Calculated properties

compound, functional, remark, vibrational entropy at 300 K [k_B per atom], zero-point energy [meV/atom]
"non-crystalline C-B-Si (42 at.% B and 10 at.% Si, balance C, density 2.847 g/cm³)", r2SCAN+rVV10, a learned potential made the glass; the glass is under strong stress, 0.817, 134